Computed values

formula, space group, functional, result
ScTiFe4, F-43m, r2SCAN + spin-orbit coupling, Sc orbital moment for magnetization along the a axis -0.002 Bohr magnetons; Ti orbital moment for magnetization along the a axis -0.018 Bohr magnetons; Fe orbital moment for magnetization along the a axis 0.033 Bohr magnetons
CuCoZrSc, F-43m, r2SCAN + spin-orbit coupling, Sc orbital moment for magnetization along the a axis -0.006 Bohr magnetons; Zr orbital moment for magnetization along the a axis -0.003 Bohr magnetons; Co orbital moment for magnetization along the a axis 0.051 Bohr magnetons
ZrAg2F7, C2/c, r2SCAN + spin-orbit coupling, orbital moment μ_L of Ag for spins parallel to [1 0 −0.18] 0.023 Bohr magnetons; Ag orbital moment for magnetization along the b axis 0.084 Bohr magnetons
Fe4YLa, F-43m, r2SCAN + spin-orbit coupling, La orbital moment for magnetization along the a axis -0.016 Bohr magnetons; Y orbital moment for magnetization along the a axis -0.004 Bohr magnetons; Fe orbital moment for magnetization along the a axis 0.029 Bohr magnetons
Pd6Ni2Cr, Fmmm, r2SCAN + spin-orbit coupling, Ni orbital moment for magnetization along the c axis 0.087 Bohr magnetons; Ni orbital moment for magnetization along the a axis 0.088 Bohr magnetons
PtRh2V3, Imma, r2SCAN + spin-orbit coupling, Pt orbital moment for magnetization along the c axis -0.007 Bohr magnetons; Pt orbital moment for magnetization along the b axis 0.009 Bohr magnetons
Cu4PtNi4, I4/mmm, r2SCAN + spin-orbit coupling, Ni orbital moment for magnetization along the a axis 0.033 Bohr magnetons; Ni orbital moment for magnetization along the c axis 0.047 Bohr magnetons
TiV2Cu, P4mm, r2SCAN + spin-orbit coupling, Ti orbital moment for magnetization along the c axis -0.008 Bohr magnetons; Ti orbital moment for magnetization along the a axis -0.007 Bohr magnetons
CuRh14Mn, P4/mmm, r2SCAN + spin-orbit coupling, Cu orbital moment for magnetization along the c axis 0.005 Bohr magnetons; Cu orbital moment for magnetization along the a axis 0.000 Bohr magnetons
Ir5Ru2Fe2, C2/m, r2SCAN + spin-orbit coupling, Fe orbital moment for magnetization along the b axis 0.085 Bohr magnetons
MnPdGe, P-62m, r2SCAN + spin-orbit coupling, Pd orbital moment for magnetization along the a axis 0.003 Bohr magnetons
Ti7VN8, Fm-3m, r2SCAN + spin-orbit coupling, V orbital moment for magnetization along the a axis -0.019 Bohr magnetons
CuPtPdMn, F-43m, r2SCAN + spin-orbit coupling, m_orb(Cu) for M ∥ [1 −1 1] -0.001 Bohr magnetons; m_orb(Pd) for M ∥ [110] 0.008 Bohr magnetons
Fe12Sc, I4/mmm, r2SCAN + spin-orbit coupling, Sc orbital moment for magnetization along the c axis -0.003 Bohr magnetons; Sc orbital moment for magnetization along the a axis -0.005 Bohr magnetons
IrCoSr2, R3m, r2SCAN + spin-orbit coupling, Co orbital moment for magnetization along the c axis 0.107 Bohr magnetons; Co orbital moment for magnetization along the a axis 0.066 Bohr magnetons
Hf2FeCo3, R-3m, r2SCAN + spin-orbit coupling, Fe orbital moment for magnetization along the c axis 0.077 Bohr magnetons; Co orbital moment for magnetization along the c axis 0.094 Bohr magnetons; Fe orbital moment for magnetization along the a axis 0.044 Bohr magnetons; Co orbital moment for magnetization along the a axis 0.098 Bohr magnetons
Fe2V4N, Fd-3m, r2SCAN + spin-orbit coupling, Fe orbital moment for magnetization along the a axis 0.033 Bohr magnetons
IrCo2ScB, P4/mmm, r2SCAN + spin-orbit coupling, B orbital moment for magnetization along the a axis 0.001 Bohr magnetons